First-principles data

- Cl1 O2 Sb1 Sn1 (space group Cmcm): MACE-MPA-0 (machine-learned potential) Voigt–Reuss–Hill shear modulus 18.12 GPa, modulus of elasticity (Hill average) 48.68 GPa, maximum zone-centre phonon frequency ω$_{max}$ of the modelled cell 533.4 cm-1, Hill-averaged Poisson ratio 0.343, longitudinal acoustic velocity (polycrystalline average) 3.703 km s⁻¹, polycrystalline transverse sound velocity 1.810 km s⁻¹
- C14 NbCo$_2$: r2SCAN DOS within ~0.4 eV of E$_F$ 1.157 states/eV per atom, spin polarization near E$_F$ -20.17 %, maximum local spin moment 1.737 μ_B
- Ca2Al2Hf2O9 (space group Pbcn), O vacancy, site 8d at 0.01 0.23 0.93, in the growth that favours it most: r²SCAN with HSE06 band edges (remark: further charges may be stable) defect formation energy ΔH$_D$,q (q = +2, E$_F$ = E$_V$) -6.48 eV, defect formation energy ΔH$_D$,q (q = +1, E$_F$ = E$_V$) -2.49 eV, defect formation energy ΔH$_D$,q (q = 0, E$_F$ = E$_V$) 1.29 eV, defect formation energy ΔH$_D$,q (q = -1, E$_F$ = E$_V$) 7.43 eV, defect formation energy ΔH$_D$,q (q = -2, E$_F$ = E$_V$) 13.68 eV
- In3 Pu1 Sc2 Te6 (space group C2/m): r²SCAN+rVV10 E$_{hull}$ 40 meV/atom, cohesive energy (E$_{coh}$) 3.90 eV/atom, crystallographic density D$_x$ 6.33 g/cm3, E$_{form}$ (SOC) -0.955 eV/atom
- ZrSi2 (space group Pnma): r2SCAN Drude plasma energy 2.4 eV, RMS Fermi speed 0.55 ×10⁶ m/s, spin-summed density of states at the Fermi energy 0.13 per eV per atom, electron-phonon coupling strength 0.16, electron–phonon transport coupling constant λ$_{tr}$ 0.15, median phonon energy weighted by α_tr²F(ω)/ω 27 meV
- V5CP2 (space group Pbam): r2SCAN shortest V–C distance 1.98 Å, shortest V–P distance 2.33 Å
- At1 S1 Sc1 (space group Pmmn): r²SCAN+rVV10 S quadrupolar coupling constant C$_Q$ (absolute value) 1.01 MHz, highest NQR transition frequency for S 0.536 MHz, EFG tensor eigenvalue V$_{zz}$ for At -33.8 ×10²¹ V/m², EFG asymmetry (At) 0.10
- SrTi2Nb2O6 (space group P4/mmm): r²SCAN+U L* 69, CIE a* -2, CIE 1976 b* coordinate 3, CIE 1976 a,b chroma 4
- MgCdSe2 (space group Pmn21): r²SCAN+rVV10 shifted to the HSE06 gap calculated blueshift of the absorption onset from the bandgap 0.24 eV, photon energy at which the direct absorption coefficient reaches 10 μm⁻¹ 3.23 eV, linear absorption coefficient (direct transitions, 589 nm) 0.57 per μm, ideal solar cell efficiency η (thickness L = 0.5 μm, direct absorption) 18.0 %
- Au1 Ba2 Ga3 Sn4 (space group P-4m2): r2SCAN C$_{abs}$/V of a small sphere in water (400–700 nm) 13 μm²/μm³, C$_{abs}$/V of a small sphere in water (700–1350 nm) 4.6 μm²/μm³
- amorphous silicon yttrium oxide (Si$_{0.9}$Y$_{0.1}$O$_{1.95}$): r²SCAN+rVV10 (remark: a learned potential made the glass; the cells have voids) specific heat capacity in the harmonic approximation at 500 K 0.892 J g⁻¹ K⁻¹, specific heat capacity in the harmonic approximation at 600 K 0.949 J g⁻¹ K⁻¹
- Ag1 Au4 Ca1 Mg2 (space group R-3m): r2SCAN shortest Ag–Au distance 2.76 Å, shortest Mg–Au distance 2.76 Å, shortest Ca–Au distance 3.06 Å
- Ag(111) grown on CaF$_2$(111): r²SCAN+rVV10 minimum distance across the interface d$_{min}$ 2.69 Å, interfacial dipole energy 0.680 eV
- Ti$_8$C$_5$(01-12) grown on MgO(100), fit 2: r²SCAN+rVV10 minimum distance across the interface d$_{min}$ 2.18 Å
- Ru5 Y2 Zn5 (space group Pmmm): r2SCAN plasma frequency 4.62 eV, square root of the mean-square Fermi velocity 4.65 ×10⁵ m/s, ρλ 11.4 ×10⁻¹⁶ Ω m², lowest plasma frequency ω$_p$ 3.64 eV, ħω_p (max) 5.27 eV, product of bulk resistivity and mean free path (ρ$_{0λ}$) along the optimal axis 8.52 ×10⁻¹⁶ Ω m²
- ordered W$_{0.5}$Mo$_{0.5}$Se$_2$ (space group Cmm2), (010)-oriented surface, 2 Se termination above WMo: r²SCAN+rVV10 outward relaxation of surface Se atoms relative to the slab center 0.00 Å
- Nb(110) grown on hexagonal CdSe(10-10): r²SCAN+rVV10 (remark: this method failed a lab check: work of separation) work of separation W$_{sep}$ 1.93 J/m^2
- Zn2Cr2O7 (space group Cm): r²SCAN+U EFG tensor eigenvalue V$_{zz}$ for Zn -3.58 ×10²¹ V/m², EFG asymmetry (Zn) 0.64, Zn quadrupolar coupling constant C$_Q$ (absolute value) 10.6 MHz, highest NQR transition frequency for Zn 2.97 MHz
- Cu1 Dy1 S2 (space group Pnma): r2SCAN hole Fröhlich parameter α$_h$ 1.41, hole-polaron binding energy E$_b$ 47 meV, polaronic hole mass 1.1 m_e, average ħω_LO 33 meV
- SrMnWO6 (space group P312): PBEsol+DMFT calculated band-gap energy 2.36 eV
- Au3 Pt1 Sn4 Sr2 (space group P-4m2): r2SCAN spectral width of the hyperbolic regime 0.00 eV, mean ε2 over 800–2500 nm (interband only, no Drude term) 29
- Ba2 Ga1 O6 Pt1 (space group R-3m): r2SCAN Ba 5d PDOS at E$_F$ (states/eV/Ba atom) 0.058, Pt 5d PDOS at E$_F$ (states/eV/Pt atom) 1.35, Ga 4s PDOS at E$_F$ (states/eV/Ga atom) 0.002, Ga 4p PDOS at E$_F$ (states/eV/Ga atom) 0.030, O 2p PDOS at E$_F$ (states/eV/O atom) 0.40
- Bi1 P1 Sn4 Te4 (space group R3m), (0001)-oriented surface: r2SCAN E$_{surf}$ 0.29 J/m^2
- Hf2 Mn1 Se4 (space group C2/m), in the Hf$_2$MnS$_4$ lattice: r2SCAN mean distance to the closest neighbouring atom 2.548 Å, mean distance between the Se site and its first-shell neighbors 2.599 Å